C2H6Hg (space group P21/c, #14) (at 1.5 gigapascals) was studied in r²SCAN+D3(BJ) (remark: doubtful), where its b-axis length equals 7.674 angstrom.